Ca2MnWO6 [R3]
functional: r2SCAN+U
spontaneous polarization: 44.2 μC cm⁻²
upper bound on the polarization switching barrier: 8.3 meV per atom
upper limit on the depth of the polar energy well: 8.3 meV per atom
ideal polarisation reversal field (upper limit): 4.8 MV/cm
energy of the nonpolar reference structure relative to the polar phase: 8.3 meV per atom

Nd3NbO7 [Pnma]
functional: DFT-r2SCAN
remark: 4f levels left out
calculated band-gap energy: 3.45 eV

La₃Ir₄Al₇ [No. 12]
functional: DFT-r2SCAN
remark: metallic, and in good metals electrons carry most of the heat
bulk-to-shear modulus ratio: 3.05
longitudinal wave speed cL: 4.34 km s⁻¹
transverse sound velocity: 2.08 km s⁻¹
average sound velocity: 2.33 km s⁻¹
θ_Debye: 259 K
κph,min: 0.66 W/m·K

MnO(SO₄) [No. 62]
functional: r2SCAN+U shifted to the HSE06 gap
calculated energy difference ΔE (absorption onset minus band gap): 0.12 eV
direct optical absorption onset E_onset at 10 μm⁻¹: 3.56 eV
direct-transition absorption coefficient α(589 nm): 2.2 per μm
maximum theoretical PV efficiency for a 0.5-micrometer-thick absorber (direct absorption only): 19.4 %

a-O-Y (40 at.% Y, balance O), Yb replacing Y (Yb_Y), site average
functional: DFT-HSE06
remark: this method failed its lab check; a learned potential made the glass
(1-/0) thermodynamic transition level above the valence band edge: 4.44 eV
(1-/0) thermodynamic transition level below the conduction band edge: 0.75 eV

amorphous 64.9TiO2-21.6La2O3-13.5Nb2O5 (mol%)
functional: r2SCAN+rVV10
remark: a learned potential made the glass
Cahill-Pohl lower limit to the thermal conductivity at 300 K: 0.93 W/m·K
high-temperature amorphous limit of thermal conductivity (Cahill–Pohl): 1.0 W/m·K
longitudinal acoustic (LA) sound velocity vLA: 5.21 km s⁻¹
S-wave velocity: 2.67 km s⁻¹

stibnite Sb₂S₃ [No. 62]
functional: r2SCAN + SOC
valence-band spin splitting: 0.00 meV
valence-band spin-splitting coefficient α: 0.00 eV Å
CB spin splitting: 0.00 meV
CB spin-splitting coefficient α: 0.00 eV Å

Ca₃MgC₄N₈ [No. 166]
functional: DFT-r2SCAN
calculated density: 2.336 g/cm3
mean NN distance: 1.513 Å
unit cell dimension a: 7.172 Å
lattice constant c: 14.59 Å
average bond length from Mg to its 6 closest atoms: 2.267 Å
average bond length from Ca to its 6 closest atoms: 2.444 Å

Fe₃(PO₄)(OH)₆·3H₂O [No. 160]
functional: HSE06+D3
remark: the magnetic order is undecided
total magnetic moment per atom: 0.17 μ_B/atom

baddeleyite (ZrO₂), complex of C replacing O and a missing O atom (C_O–v_O)
functional: DFT-HSE06
remark: C_O–v_O(+6) may not be converged
(0/6+) thermodynamic transition level above the valence band edge: 2.59 eV
(0/6+) thermodynamic transition level below the conduction band edge: 2.61 eV

HfTa₂Si₂ [No. 127]
functional: DFT-r2SCAN
volume-normalised absorption cross-section of a small spherical particle in water over 400–700 nm: 13 μm²/μm³
volume-normalised absorption cross-section of a small spherical particle in water over 700–1350 nm: 4.2 μm²/μm³

ordered In₀.₂₅Ga₀.₇₅Sb [No. 25], neutral Ga antisite on the Sb site (Ga_Sb) (next to 4 Ga), simulation box of 32 atoms
functional: DFT-PBEsol
calculated E_LUMO − E_HOMO: 0.000 eV